First-principles data

r2SCAN run on Mg2ZnS3 (space group Imm2) finished: density = 2.70 g/cm^3, ΔE vs. competing phases = 29 meV per atom, cohesive energy = 3.70 eV per atom
r2SCAN run on Mg2Ni3IrSi4 (space group P-4m2) (remark: metallic, and in good metals electrons carry most of the heat) finished: K/G = 2.63, speed of longitudinal sound waves = 6.02 km s⁻¹, vt = 3.03 km s⁻¹, mean sound speed = 3.39 km s⁻¹, Debye temperature = 419 K, minimal lattice thermal conductivity (k_min) = 1.2 W/mK
r2SCAN run on Ba8Mg2Ag (space group C2/m) finished: elastic constant C44 = 6.8 GPa, elastic constant C55 = 5.0 GPa, elastic constant C66 = 9.2 GPa, elastic constant C15 = -1.8 GPa, elastic constant C25 = 0.5 GPa, elastic constant C35 = -1.5 GPa
r2SCAN run on ordered Y2Mg0.5Zn2.5 (space group P4/mmm) finished: average atomic basin volume of yttrium from Bader analysis = 17.5 Å^3, average atomic basin volume of magnesium from Bader analysis = 7.2 Å^3, average atomic basin volume of zinc from Bader analysis = 27.8 Å^3